Computed values

- Mg5ZnN4 [Pmmn], free holes: HSE06+SOC thermopower at 300 K for a doping level of 1e+18 cm⁻³ 659 uV/K, thermopower at 300 K for a doping level of 1e+19 cm⁻³ 462 uV/K, thermopower at 300 K for a doping level of 1e+20 cm⁻³ 270 uV/K, thermopower at 300 K for a doping level of 1e+21 cm⁻³ 98 uV/K
- ZnBeSe2 [P-4m2], electrons: r2SCAN+SOC thermopower at 300 K for a doping level of 1e+18 cm⁻³ -346 uV/K, thermopower at 300 K for a doping level of 1e+19 cm⁻³ -180 uV/K, thermopower at 300 K for a doping level of 1e+20 cm⁻³ -100 uV/K, thermopower at 300 K for a doping level of 1e+21 cm⁻³ -44 uV/K
- InTa3O9 [P21/m], holes: HSE06+SOC thermopower at 300 K for a doping level of 1e+18 cm⁻³ 693 uV/K, thermopower at 300 K for a doping level of 1e+19 cm⁻³ 496 uV/K, thermopower at 300 K for a doping level of 1e+20 cm⁻³ 308 uV/K, thermopower at 300 K for a doping level of 1e+21 cm⁻³ 149 uV/K
- BaSrO2 [R-3m], free holes: r2SCAN+SOC thermopower at 300 K for a doping level of 1e+18 cm⁻³ 752 uV/K, thermopower at 300 K for a doping level of 1e+19 cm⁻³ 555 uV/K, thermopower at 300 K for a doping level of 1e+20 cm⁻³ 362 uV/K, thermopower at 300 K for a doping level of 1e+21 cm⁻³ 196 uV/K
- Ba2WO5 [Pnma], electrons: HSE06+SOC thermopower at 300 K for a doping level of 1e+18 cm⁻³ -667 uV/K, thermopower at 300 K for a doping level of 1e+19 cm⁻³ -468 uV/K, thermopower at 300 K for a doping level of 1e+20 cm⁻³ -270 uV/K, thermopower at 300 K for a doping level of 1e+21 cm⁻³ -77 uV/K
- α-triphosphorus pentanitride [C2/c], free holes: r2SCAN+SOC thermopower at 300 K for a doping level of 1e+18 cm⁻³ 499 uV/K, thermopower at 300 K for a doping level of 1e+19 cm⁻³ 304 uV/K, thermopower at 300 K for a doping level of 1e+20 cm⁻³ 130 uV/K
- Ag2PdP2O7 [C2/c], electron carriers: r2SCAN+SOC thermopower at 300 K for a doping level of 1e+18 cm⁻³ -652 uV/K, thermopower at 300 K for a doping level of 1e+19 cm⁻³ -454 uV/K, thermopower at 300 K for a doping level of 1e+20 cm⁻³ -258 uV/K, thermopower at 300 K for a doping level of 1e+21 cm⁻³ -86 uV/K
- LaZnSbO [P4/nmm], holes: r2SCAN+SOC (remark: The undoped crystal's own electrons and holes change the coefficient by 10 μV/K or more up to 10¹⁹ per cm³ at 300 K, up to 10²⁰ at 600 K and up to 10²⁰ at 900 K, and the second set's often at heavier doping and lower temperature too. Those values, of which some even have their sign reversed, hang on the gap, and on giving electrons and holes the same relaxation time. r2SCAN can close a real gap. HSE06 gives these bands a gap of 0.36 eV) thermopower at 300 K for a doping level of 1e+18 cm⁻³ -37 uV/K, thermopower at 300 K for a doping level of 1e+19 cm⁻³ 82 uV/K, thermopower at 300 K for a doping level of 1e+20 cm⁻³ 92 uV/K, thermopower at 300 K for a doping level of 1e+21 cm⁻³ 37 uV/K